| Crystal | System | Theory | Surface energy [J/m²] |
|---|---|---|---|
| CdI2-type GeI2 | (01-13) facet | optB86b-vdW | 0.22 |